Y7C3OI6 [Pmma]; r2SCAN+rVV10; energy above the convex hull: 0.0 meV per atom; E_coh: 5.32 eV per atom; Fermi-level density of states: 0.24 per eV per atom; γ_band: 9.5 mJ/(mol K²); density ρ: 5.10 g/cm³; ΔHf (incl. SOC): -1.482 eV per atom
Ba2AgO [P2_1/c]; r2SCAN+rVV10; energy above the convex hull: 86 meV per atom; E_coh: 4.07 eV per atom; Fermi-level density of states: 0.53 per eV per atom; γ_band: 4.96 mJ/(mol K²); density ρ: 5.55 g/cm³
Sr4ZnFe3O12 [Im-3m]; r2SCAN+U; energy above the convex hull: 31 meV per atom; Fermi-level density of states: 0.28 per eV per atom; γ_band: 13.0 mJ/(mol K²); density ρ: 5.61 g/cm³
Ni3Bi2 [Ibam]; DFT (r2SCAN); energy above the convex hull: 110 meV per atom; E_coh: 3.59 eV per atom; Fermi-level density of states: 0.89 per eV per atom; γ_band: 10.45 mJ/(mol K²); density ρ: 10.05 g/cm³; ΔHf (incl. SOC): 0.149 eV per atom
MnPd5Au6 [Cmmm]; DFT (r2SCAN); energy above the convex hull: 9 meV per atom; E_coh: 3.89 eV per atom; Fermi-level density of states: 0.38 per eV per atom; γ_band: 10.7 mJ/(mol K²); density ρ: 15.14 g/cm³; ΔHf (incl. SOC): -0.210 eV per atom
Rh5Si2B [Pbam]; DFT (r2SCAN); energy above the convex hull: 48 meV per atom; E_coh: 5.96 eV per atom; Fermi-level density of states: 0.38 per eV per atom; γ_band: 7.20 mJ/(mol K²); density ρ: 9.64 g/cm³
RhIr2Ga6 [P-3m1]; DFT (r2SCAN); energy above the convex hull: 87 meV per atom; E_coh: 4.53 eV per atom; Fermi-level density of states: 0.44 per eV per atom; γ_band: 9.27 mJ/(mol K²); density ρ: 9.93 g/cm³; ΔHf (incl. SOC): -0.436 eV per atom
CaIr2Al2 [P4/mbm]; DFT (r2SCAN); energy above the convex hull: 66 meV per atom; E_coh: 5.50 eV per atom; Fermi-level density of states: 0.26 per eV per atom; γ_band: 3.00 mJ/(mol K²); density ρ: 9.81 g/cm³; ΔHf (incl. SOC): -0.776 eV per atom